First-principles data

HSE06 run on Rb2Se2S (Cmc21) finished: theoretical min. direct gap = 2.06 eV, theoretical E_gap with SO coupling = 1.86 eV
HSE06 + spin-orbit coupling run on In0.25Al0.75As0.5P0.5/gallium arsenide interface, strained to GaAs (001) finished: band offset CBM(GaAs) − CBM(In0.25Al0.75As0.5P0.5) = -0.105 eV, band offset VBM(In0.25Al0.75As0.5P0.5) − VBM(GaAs) = -0.629 eV, theoretical band gap Eg of In0.25Al0.75As0.5P0.5 = 2.04 eV, theoretical band gap Eg of GaAs = 1.30 eV